At the r2SCAN and r2SCAN+rVV10 level, Sr2SnGeSe4 (P2/m, #10) (remark: has imaginary modes) shows an electronic permittivity of 8.71, a refractive index of 2.95, a birefringence of 0.317, a reflectance below the gap of 0.244, an electronic polarisability of 38.2 Å³ per formula unit and a highest polar longitudinal frequency of 200 cm-1.
According to r2SCAN with HSE06 band edges, a sulfur self-interstitial in ordered ZnSe0.5S0.5 (R3m, #160) has an emission width at 300 K (electron capture at charge +1) of 0.34 eV.
At the HSE06 level, the Mg-Ga-Al compound MgGa6Al2 (C2/c, #15) shows a theoretical band gap of 0.00 eV.
At the MEAM (force field) level, Cu3Au-type PtCu3 (+3% uniaxial strain along [110]) shows an energy relative to the unstrained cell of 4.093 meV/atom and a uniaxial stress, positive in tension of 3.225 GPa.